First-principles data

compound; symmetry; system; functional; electronic heat capacity coefficient γ [mJ/(mol K²)]
rhombohedral BaCl6Rh; R-3m, No. 166; -; PBEsol+DMFT; 36.392
tetragonal Ge2LaNiSn; I4mm, No. 107; -; PBEsol+DMFT; 2.920
orthorhombic RhTi3; Cmcm, No. 63; -; PBEsol+DMFT; 10.952
triclinic HfNbO6W; P1, No. 1; fixed WHfTiO6 cell; PBEsol+DMFT; 18.711
cubic Co2MgTa; Fm-3m, No. 225; -; PBEsol+DMFT; 17.052
rhombohedral Ir3Ni; R-3m, No. 166; -; PBEsol+DMFT; 13.068
tetragonal FeMn5; P4/mmm, No. 123; -; PBEsol+DMFT; 43.428
ScTi2In3; Cmmm; on the lattice of ScZr2In3; PBEsol+DMFT; 32.334
Sr2PtCoSi2; P-4m2; -; PBEsol+DMFT; 8.568
orthorhombic InMgRu; Pmmm, No. 47; -; PBEsol+DMFT; 6.702
tetragonal Al4Co5Cu; P4/mmm, No. 123; fixed Ir5CuAl4 cell; PBEsol+DMFT; 28.26
tetragonal CoRh(110) slab; P4/mmm, No. 123; 9.2 Å thick film; PBEsol+DMFT; 35.28
cubic ordered W0.5Mo0.5; Fd-3m, No. 227; -; PBEsol+DMFT; 1.500
palladinite (OPd); -; -; PBEsol+DMFT; 1.010
rhombohedral CHf2NTi; R3m, No. 160; -; PBEsol+DMFT; 13.790
tetragonal CoPt2; I41/amd, No. 141; -; PBEsol+DMFT; 53.61